DFT results

According to DFT-HSE06, La incorporated on the Pb sublattice in clausthalite (PbSe) (remark: further charges may be stable) has a transition level above valence band (+1/0) of 0.72 eV and a transition level below conduction band (+1/0) of 0.00 eV.
According to r2SCAN with HSE06 band edges, Zr incorporated on the Y sublattice in cubic pyrochlore Y$_{2}$Ge$_{2}$O$_{7}$ (remark: further charges may be stable) has a transition level above valence band (+1/0) of 4.50 eV and a transition level below conduction band (+1/0) of 0.68 eV.
At the DFT-HSE06 level, antisite Hf on the Ti sublattice in ordered Hf$_{0.75}$Ti$_{0.25}$O$_{2}$ in I-42m shows a transition level above valence band (+2/0) of 0.82 eV and a transition level below conduction band (+2/0) of 4.34 eV.
According to DFT-HSE06, interstitial Ge in pseudowollastonite-type BaGeO$_{3}$ in C2/c (remark: further charges may be stable) has a transition level above valence band (0/-2) of 4.67 eV, a transition level below conduction band (0/-2) of 0.74 eV, a transition level above valence band (-2/-3) of 4.75 eV and a transition level below conduction band (-2/-3) of 0.67 eV.